PBEsol+DMFT run on Sc4PtNi2Ga (R-3m) finished: maximum dynamically screened moment of a d shell in the paramagnetic state = 0.114 μB, largest instantaneous d-shell moment m_inst = 1.017 μB, ratio of the quasiparticle effective mass to the band mass = 1.171
mBEEF run on RuV3 (Pm-3n) finished: atomic volume = 13 Å^3/atom
r²SCAN run on Mn8Ru3Ta (P3m1) finished: highest spin moment in any atom-centred sphere = 2.99 μB
HSE run on HfO8SiSn2 (C2/m) finished: calculated min. direct gap = 4.282 eV